| Crystal | Symmetry | Theory | m$_{h}$* (Fröhlich model) [m₀] | Fröhlich effective mass for electrons [m₀] |
|---|---|---|---|---|
| cadmium sulphide | P6$_{3}$mc | DFT (r2SCAN) | 0.92 | 0.16 |